Simulation summary

When Mg2Au4ZnGe [R-3m, no. 166] is calculated with r2SCAN meta-GGA, the mean Mg Bader volume is 5.6 Å3, the mean Au Bader volume is 24.1 Å3, the mean Zn Bader volume is 12.2 Å3 and the mean Ge Bader volume is 17.2 Å3.